First-principles data

- CsPd₄Sb₁₂ in Im3̄, no. 204: r²SCAN total magnetic moment 0.00 μB/formula unit
- Lu₂YPt in Pnma, no. 62: r²SCAN total magnetic moment 0.45 μB/formula unit
- Fe₃IrN in Pm3̄m, no. 221: LDA (VWN) total magnetic moment 6.61 μB/formula unit
- KLuO₂ in R3̄m, no. 166: r2SCANh total magnetic moment 0.00 μB/formula unit
- C15 YCo₂: PBEsol total magnetic moment 1.72 μB/formula unit
- scheelite-type silver pertechnetate: r²SCAN total magnetic moment 0.00 μB/formula unit
- corundum-type manganic oxide: r2SCAN+SOC total magnetic moment 8.00 μB/formula unit
- NaPdAu in Imma, no. 74: r²SCAN total magnetic moment 0.00 μB/formula unit
- Ag₃F₄ in I4/mmm, no. 139: r²SCAN total magnetic moment 0.98 μB/formula unit
- GeHCl₂F in P2₁/c, no. 14: r2SCAN+D4 total magnetic moment 0.00 μB/formula unit
- LiCuIn₂O₄ in P3̄m1, no. 164: r²SCAN total magnetic moment 0.00 μB/formula unit
- Sc₅Ga₂As₂ in Cmce, no. 64: r²SCAN total magnetic moment 0.88 μB/formula unit
- LaLuMgAl in F4̄3m, no. 216: r²SCAN total magnetic moment 0.00 μB/formula unit
- ScZrHg in I4mm: PBE total magnetic moment 0.00 μB/formula unit
- D019 Fe3Ga in P63/mmc: r²SCAN total magnetic moment 7.37 μB/formula unit
- CsAu₃ in R3̄m, no. 166: r²SCAN total magnetic moment 0.00 μB/formula unit